Simulation summary

orthorhombic Ge$_{3}$C$_{2}$ (110) surface (#44), 8.1 Å film by HSE06 -> calculated band gap 0.5 eV
tetragonal Ta$_{5}$WCo$_{4}$ (#123), on the lattice of Ta5WMo4 by PBEsol -> calculated band gap 0.0 eV
monoclinic C$_{6}$H$_{3}$O$_{4}$N$_{2}$Cl (#15) by HSE06 -> calculated band gap 3.5 eV
monoclinic LuTe$_{2}$ (#12) by HSE06 -> calculated band gap 0.7 eV
MgHgCd2Te4 (R3m) by HSE06 -> calculated band gap 1.1 eV
trigonal LiGdCu$_{2}$As$_{2}$ (#164) by r2SCAN -> calculated band gap 0.0 eV
trigonal CsTlRuBr$_{6}$ (#149) by r2SCAN+rVV10 -> calculated band gap 0.8 eV
tetragonal Y$_{2}$PdAu$_{3}$Ga$_{4}$ (#115) by PBEsol+DMFT -> calculated band gap 0.0 eV
rhombohedral Mg$_{4}$SnSe$_{5}$ (#166), +3.38% shear strain between [0001] and [11-20] by r2SCAN0 -> calculated band gap 2.2 eV
orthorhombic PtF$_{4}$ (#64) by HSE06 -> calculated band gap 1.9 eV
cubic TaCrMnGa (#216) by HSE06 -> calculated band gap 0.7 eV
rhombohedral Y$_{8}$P$_{3}$OS$_{4}$ (#166) by r2SCAN -> calculated band gap 0.0 eV